DFT results

Crystal & Symmetry & Method & Result \\
\hline
ScHf5N6 & C2/m, #12 & r2SCAN meta-GGA & C46 42.5 GPa \\
IrSbTe & P213, #198 & r2SCAN meta-GGA & C11 279 GPa; C12 60.9 GPa; C44 77.1 GPa \\
Ti6Pd5Au & Immm, #71 & r2SCAN meta-GGA & C11 201 GPa; C12 131 GPa; C13 144 GPa; C22 256 GPa; C23 132 GPa; C33 201 GPa \\
Sc6SbAs3P2 & C2/m, #12 & r2SCAN meta-GGA & C46 -7.6 GPa \\
ZnP3O9 & Cc, #9 & r2SCAN meta-GGA & C44 27.1 GPa; C55 27.1 GPa; C66 39.6 GPa; C15 -7.4 GPa; C25 0.2 GPa; C35 -8.3 GPa \\
Ca3Al2Si2 & Immm, #71 & r2SCAN meta-GGA & C44 29.3 GPa; C55 40.8 GPa; C66 38.3 GPa \\
Mn2Pd6Au & Fmmm, #69 & r2SCAN meta-GGA & C11 197 GPa; C12 149 GPa; C13 123 GPa; C22 197 GPa; C23 152 GPa; C33 200 GPa \\
Ca2Ni2Si & Fdd2 & r2SCAN meta-GGA & C44 25.4 GPa; C55 36.1 GPa; C66 43.8 GPa \\
Ba2PtIn3 & Cm, #8 & r2SCAN meta-GGA & C46 5.4 GPa \\
Ca3Au2Si4 & C2/m, #12 & r2SCAN meta-GGA & C11 104 GPa; C12 59.4 GPa; C13 49.3 GPa; C22 143 GPa; C23 66.0 GPa; C33 121 GPa \\
Nd2SiO5 & P21/c & r2SCAN meta-GGA & C46 11.4 GPa \\
CaHfPd2 & P4/mmm, #123 & r2SCAN meta-GGA & C11 150 GPa; C12 72.4 GPa; C13 54.7 GPa; C33 131 GPa; C44 28.0 GPa; C66 43.9 GPa \\
Gd2Ge2O7 & P-1, #2 & r2SCAN meta-GGA & C11 209 GPa; C12 73.3 GPa; C13 92.6 GPa; C22 223 GPa; C23 67.9 GPa; C33 201 GPa \\
CdP4O11 & P-1, #2 & r2SCAN meta-GGA & C24 2.7 GPa; C25 3.4 GPa; C26 -2.5 GPa; C34 6.8 GPa; C35 7.8 GPa; C36 2.1 GPa \\
Sr2GdCu2GaO7 & Ima2, #46 & r2SCAN and HSE06 & C44 68.4 GPa; C55 51.0 GPa; C66 54.8 GPa \\
Ag2In4Ga & C2/m, #12 & r2SCAN meta-GGA & C46 3.8 GPa \\
MgCdSe2 & P-4m2, #115 & r2SCAN+rVV10 & C11 78.9 GPa; C12 32.4 GPa; C13 46.3 GPa; C33 62.2 GPa; C44 23.2 GPa; C66 8.9 GPa \\
ZrNiCu & I4mm, #107 & r2SCAN meta-GGA & C11 192 GPa; C12 134 GPa; C13 110 GPa; C33 264 GPa; C44 46.3 GPa; C66 101 GPa \\
PdAu & Pmma, #51 & r2SCAN meta-GGA & C44 56.6 GPa; C55 21.8 GPa; C66 39.4 GPa \\
LiClO4 & Pnma, #62 & r2SCAN meta-GGA & C11 78.6 GPa; C12 15.1 GPa; C13 26.4 GPa; C22 44.4 GPa; C23 11.5 GPa; C33 55.2 GPa \\
MgGa2O4 & R3m, #160 & r2SCAN meta-GGA & C11 337 GPa; C12 131 GPa; C13 104 GPa; C33 332 GPa; C44 76.7 GPa; C14 30.8 GPa \\
C12H14CuN4O5 & C2 & r2SCAN+rVV10 and HSE06 & C44 10.0 GPa; C55 13.5 GPa; C66 8.7 GPa; C15 10.3 GPa; C25 4.2 GPa; C35 -9.0 GPa \\
C6H6I2N2O & P-1 & r2SCAN+rVV10 & C24 3.4 GPa; C25 -2.6 GPa; C26 -0.8 GPa; C34 23.5 GPa; C35 -15.2 GPa; C36 -8.1 GPa \\
Y2MnFeSi2 & P-4m2, #115 & r2SCAN meta-GGA & C11 147 GPa; C12 52.0 GPa; C13 62.6 GPa; C33 135 GPa; C44 66.4 GPa; C66 87.8 GPa \\